Computed values

wurtzite ZnO in P63mc, In on Zn's site next to a vacancy of Zn by hybrid DFT (HSE06) => association energy (In(Zn)^{+} + Vac(Zn)^{0} ⇌ (In(Zn)–Vac(Zn))^{+}, energy released on pairing) 0.48 eV, association energy (In(Zn)^{+} + Vac(Zn)^{-} ⇌ (In(Zn)–Vac(Zn))^{0}, energy released on pairing) 0.80 eV, association energy (In(Zn)^{+} + Vac(Zn)^{2-} ⇌ (In(Zn)–Vac(Zn))^{-}, energy released on pairing) 1.09 eV
CuAlAsO in P4/nmm, No. 129 by DFT (r2SCAN) => mean Bader atomic volume of copper 11.9 Å³, mean Bader atomic volume of aluminum 6.2 Å³, mean Bader atomic volume of arsenic 23.7 Å³, mean Bader atomic volume of oxygen 12.4 Å³
Co3Pt in Pmmm, No. 47 by DFT (r2SCAN) => optical reflectivity R at 450 nm 61 %, optical reflectivity R at 550 nm 65 %, optical reflectivity R at 633 nm 66 %, optical reflectivity R at 650 nm 66 %
TiNbAuGa in Pmmm, No. 47 by DFT (r2SCAN) => Nb–Ga nearest-neighbor distance 2.80 Å, Ti–Au nearest-neighbor distance 2.80 Å
CuZn2Ga8 in C2/m, No. 12 by DFT (r2SCAN) => mean Bader atomic volume of copper 13.9 Å³, mean Bader atomic volume of zinc 15.6 Å³, mean Bader atomic volume of gallium 18.5 Å³
Ta2Cr4Si5 in Ibam, No. 72 by DFT (r2SCAN) => ħω_p 1.67 eV, RMS Fermi velocity 1.64 ×10⁵ m/s, resistivity–mean free path product (ρλ) 31.2 ×10⁻¹⁶ Ω m², minimum plasma energy ħω_p 1.22 eV, maximum Drude plasma frequency 2.13 eV, ρλ product along the best axis 20.5 ×10⁻¹⁶ Ω m²
MnB4 in Pnnm, No. 58, dilute limit of Cu doping by DFT (r2SCAN) (remark: it replaces B; with a chemical potential of -0.09 eV for the replaced atom) => dissolution energy from the elemental solute 2.45 eV
Ag3CuIn4Te8 in P-4, (101) surface, ending in Te over Te, 2 In, Te, Te and 2 In and, on the other side, ending in Ag over Ag and 2 Te by r2SCAN+rVV10 => surface energy γ̄ (mean of top and bottom surfaces) 0.43 J/m^2, directionally averaged mean tensile surface stress f 0.2 N/m
C8H13ClN2O4Pd in P21/m, No. 11 by r2SCAN+rVV10 => N 2p orbital occupancy per atom 3.6, normalized first moment of the occupied N 2p projected density of states about the VBM -4.15 eV, H 1s orbital occupancy per atom 0.6, normalized first moment of the occupied H 1s projected density of states about the VBM -5.14 eV, Pd 4d orbital occupancy per atom 8.9, normalized first moment of the occupied Pd 4d projected density of states about the VBM -1.01 eV
Y4AgTe3 in Cmmm, No. 65 by r2SCAN+rVV10 => mean interband ε″ (800–2500 nm) 21
RbAg2HfBr8 in P-1, No. 2 by r2SCAN+rVV10 => enthalpy of formation -1.13 eV/atom
MnGa in I4/mmm, No. 139 by DFT (r2SCAN) => magnitude of CQ(Ga) 29.0 MHz, max. NQR freq. (Ga) 14.5 MHz
Lu3InC2F4 in Cm, No. 8 by DFT (r2SCAN) (remark: without LO-TO splitting) => highest optical phonon frequency at Γ 602 cm-1
2H-WS2 in P63/mmc, S vacancy by r2SCAN+rVV10 with HSE06 band edges => luminescence band width at 300 K for capture of a hole by the defect with charge -1 0.17 eV
La2Zn4Al3Ge in P-4m2 by DFT (r2SCAN) => main component Vzz of the EFG tensor at La 4.67 ×10²¹ V/m², La quadrupolar asymmetry parameter ηQ 0.82, magnitude of CQ(La) 23.3 MHz, max. NQR freq. (La) 4.63 MHz, main component Vzz of the EFG tensor at Ge -8.72 ×10²¹ V/m², Ge quadrupolar asymmetry parameter ηQ 0.00
wolframite-type ZnWO4 by r2SCAN0 => polycrystalline shear modulus G 59.0 GPa, isotropic modulus of elasticity E 158 GPa, polycrystalline Poisson's ratio ν 0.344, single-crystal elastic constant C11 259 GPa, single-crystal elastic constant C12 116 GPa, single-crystal elastic constant C13 132 GPa